{"compound": "Al2Se3", "space_group": "#9", "system": "+1% biaxial strain parallel to (001)", "method": "r2SCAN", "maximum first-shell bond length around aluminum [angstrom]": 2.457, "strain perpendicular to the (001) plane [%]": -0.356}
{"compound": "GaAl2P3", "space_group": "#9", "system": "uniaxial strain ∥ [100]: -1%", "method": "HSE06", "maximum first-shell bond length around aluminum [angstrom]": 2.366, "mean transverse normal strain [%]": 0.232}
{"compound": "Fe5Al6", "space_group": "#71", "system": "+0.5% biaxial strain parallel to (010)", "method": "PBEsol", "maximum first-shell bond length around aluminum [angstrom]": 3.140, "strain perpendicular to the (010) plane [%]": -0.501}